First-principles data

Task: estimate the DFT-r2SCAN result for Ca2Ru2As2N in C2/m.
Answer: states at the Fermi level 0.46 per eV per atom

Task: estimate the DFT-r2SCAN result for LaCo6Si4 in P-6m2.
Answer: states at the Fermi level 0.39 per eV per atom

Q: What does DFT-r2SCAN give for GaCr2V2Se8 in Imm2?
A: The states at the Fermi level is 0.12 per eV per atom.

Q: What does DFT-r2SCAN give for Ti6C2N in P42/mnm?
A: The states at the Fermi level is 0.57 per eV per atom.